Computed values

Formula	Symmetry	Functional	Result
wurtzite AlP	-	PBEsol	unit cell volume 81.87 Å³; number of atoms in the cell 4
D022 TiAl$_3$	-	rMS-RPBEl	unit cell volume 128.3 Å³; number of formula units Z 2; volume per atom 16.04 Å³
monoclinic SrCF	C2/m	r²SCAN	unit cell volume 212.4 Å³; number of atoms in the cell 12
CuPt-ordered Ga2PAs	R3m	TM	unit cell volume (hexagonal axes) 254.4 Å³; number of formula units Z 3
orthorhombic Rb$_2$PbF$_4$	Pnma	r²SCAN	unit cell volume (28 atoms) 589.4 Å³; volume per atom 21.05 Å³
rhombohedral Au$_3$Al	R-3m	r²SCAN+SOC	unit cell volume (hexagonal axes, 12 atoms) 204.6 Å³
monoclinic MgCd$_5$S$_4$Te$_2$	Cm	WC	unit cell volume 651.1 Å³; number of atoms in the cell 24
Lu4Ni3O9	P-1	r²SCAN	unit cell volume 184.0 Å³; number of formula units Z 1